Calculations on GaAl2N3 [P31m] with r2SCAN meta-GGA yield a unit cell volume of 128.8 Å³ and a number of formula units Z of 2. Calculations on Be2Ge5N8 [P21/m, No. 11] with DFT (PBEsol) yield a unit cell volume (30 atoms) of 314.4 Å³ and a volume per atom of 10.48 Å³. Calculations on FeCo2In [P4/mmm] with r2SCAN meta-GGA yield a unit cell volume (Z = 1) of 52.97 Å³. Calculations on SrCo2Ga5 [Immm, No. 71] with MACE-MPA-0 (machine-learned potential) yield a unit cell volume of 285.2 Å³ and a number of atoms in the cell of 16. Calculations on TiCo2P2 [I4/mmm, No. 139] with r2SCAN meta-GGA yield a unit cell volume (10 atoms) of 120.3 Å³. With HISS+SOC, we obtain for CsSiSe3 [P-1, No. 2] a unit cell volume of 343.7 Å³ and a number of atoms in the cell of 10. With r2SCAN meta-GGA, we obtain for Mg4Pt3Cd [P4/mmm] a unit cell volume (8 atoms) of 131.9 Å³. With optB88-vdW, we obtain for W3Ta4 [R-3m, No. 166] a unit cell volume (hexagonal axes, Z = 3) of 371.9 Å³.